Computed values

crystal, symmetry, case, theory, mean electron mass [electron masses]
Rb3K2AuSb2, R-3m, -, r2SCAN+rVV10, 0.23
UBi2O6, P-3m1, "biaxially strained by +3% in the (0001) plane, cell otherwise fixed", HSE, 3.63